Within r2SCAN+rVV10, trigonal cadmium hydroxyfluoride (space group P3̄m1, no. 164) is found to have a unit cell volume of 90.08 Å³, a number of formula units Z of 2 and a volume per atom of 11.26 Å³. Within r2SCAN meta-GGA, Sr4La4Al6WSiO24 (space group P4mm) is found to have a volume of the unit cell (40 atoms) of 440.0 Å³ and a volume per atom of 11.00 Å³. Within r2SCAN+rVV10, rhombohedral Nb₂MoC₂Cl₂ (space group R3̄m, no. 166) is found to have a unit cell volume (hexagonal axes) of 319.4 Å³ and a number of formula units Z of 3. trigonal MgH₂CdO₂Cl₂ (space group P3m1, no. 156) was studied in rev-vdW-DF2, where its unit cell volume equals 112.2 Å³ and its number of formula units Z equals 1.